Simulation summary

## Al1 Ga1 Mg1 [Imma]
AM05 results
cell volume V: 221.0 Å³
number of formula units Z: 4

## In1 Ta1 [P2₁3]
PET-OMat-S (machine-learned potential) results
unit cell volume: 162.4 Å³
number of atoms in the cell: 8
volume per atom: 20.30 Å³

## Dy6 O12 W1 [R-3]
r2SCAN+rVV10 results
unit cell volume (hexagonal axes, Z = 3): 760.9 Å³
volume per atom: 13.35 Å³

## T′-La2PdO4 [I4/mmm]
DFT-PBE results
unit cell volume (Z = 2): 211.7 Å³
volume per atom: 15.12 Å³

## Ag1 Sb1 Se4 Tl2 [R3m]
r2SCAN+rVV10 results
cell volume V (hexagonal axes): 607.2 Å³
number of atoms in the cell: 24

## stannite CuZn₂InSe₄
DFT-r2SCAN results
cell volume: 378.1 Å³
number of formula units Z: 2

## O3 Sb2 [Cmc2₁]
HSE06+D3 results
volume of the unit cell (20 atoms): 331.8 Å³

## Ag1 Ca1 Cl4 Li1 [Imma]
DFT-r2SCAN results
unit cell volume (28 atoms): 675.1 Å³

## Mg1 O6 Tc1 W1 [P-42₁m]
r2SCAN+U results
volume of the unit cell (Z = 2): 198.0 Å³

## RuZn3 [I4/mmm]
DFT-r2SCAN results
unit cell volume: 215.0 Å³
number of atoms in the cell: 16
volume per atom: 13.44 Å³

## Ga2 Te5 [I4/m]
DFT-PBEsol results
cell volume: 422.2 Å³
number of formula units Z: 2
volume per atom: 30.16 Å³

## P1 Rh1 Th1 [I4₁md]
DFT-r2SCAN results
conventional cell volume (Z = 4): 238.4 Å³